First-principles data

Pt2In2O7 (space group Fd-3m) by r²SCAN → shear modulus 110 GPa, elastic modulus 283 GPa, Poisson's ratio σ 0.29, D_calc 9.74 g/cm^3, bulk modulus under hydrostatic loading 222 GPa, universal anisotropy index A^U 0.01
SrAu2Al2 (space group P4/nmm, #129) by r²SCAN → shear modulus 30.0 GPa, elastic modulus 80.3 GPa, Poisson's ratio σ 0.34, D_calc 8.37 g/cm^3, bulk modulus under hydrostatic loading 82.0 GPa, universal anisotropy index A^U 0.43
Ru4Al3Ge (space group Pmmm, #47) by r²SCAN → shear modulus 118 GPa, elastic modulus 303 GPa, Poisson's ratio σ 0.28, D_calc 8.72 g/cm^3, bulk modulus under hydrostatic loading 228 GPa, universal anisotropy index A^U 0.03
Er2ZnS4 (space group Pnma, #62) by r2SCAN+rVV10 → shear modulus 32 GPa, elastic modulus 84 GPa